Computed values

[DFT (PBEsol)] Li2YRhO4 in P2/m, on the lattice of Li2ScRhO4: wavenumber of the lowest-lying optical phonon at the Brillouin zone centre (negative if imaginary) = 126.3 cm⁻¹
[DFT (PBEsol)] VCo3Al2 in P4/mmm, +1.2% uniaxial strain along [001]: wavenumber of the lowest-lying optical phonon at the Brillouin zone centre (negative if imaginary) = 153.2 cm⁻¹
[PET-OMat-S (machine-learned potential)] In3Ga4NAs6 in R3m: wavenumber of the lowest-lying optical phonon at the Brillouin zone centre (negative if imaginary) = -30.46 cm⁻¹
[DFT (PBEsol)] BaCoRh4P2 in Immm: wavenumber of the lowest-lying optical phonon at the Brillouin zone centre (negative if imaginary) = 89.18 cm⁻¹
[MACE-MPA-0 (machine-learned potential)] YCuMnGe2 in I-4m2, uniaxial strain ε = +0.75% along [110]: wavenumber of the lowest-lying optical phonon at the Brillouin zone centre (negative if imaginary) = 93.32 cm⁻¹
[DFT (PBEsol)] red copper oxide in Pn-3m, P = 2 GPa: wavenumber of the lowest-lying optical phonon at the Brillouin zone centre (negative if imaginary) = 66.24 cm⁻¹
[PET-MAD-S 1.6 (machine-learned potential)] LaGaSi2 in P-3m1, on the lattice of LaAlSi2: wavenumber of the lowest-lying optical phonon at the Brillouin zone centre (negative if imaginary) = 37.01 cm⁻¹
[HSE06 hybrid DFT] NiAl4Si in P4/mmm, keeping the PtAl4Si lattice: wavenumber of the lowest-lying optical phonon at the Brillouin zone centre (negative if imaginary) = 141.9 cm⁻¹